Crystal, Symmetry, Method, Unit cell volume [Å³], Number of formula units Z
PrIr3B2, P6/mmm, r2SCAN, 82.50, 1